crystal; space group; functional; result
Ni4AuAl3; P4/mmm; r2SCAN meta-GGA; "cell volume V 98.24 Å³; number of formula units Z 1"
CuPt; P4/mmm; MEAM (force field); volume of the unit cell (2 atoms) 27.01 Å³
BaMg3Ag; P63/mmc; r2SCAN meta-GGA; "volume of the conventional unit cell 283.1 Å³; number of atoms in the cell 10"
Cu2NbO3; P6/mmm; r2SCAN meta-GGA; "volume of the unit cell 159.8 Å³; number of atoms in the cell 12; volume per atom 13.32 Å³"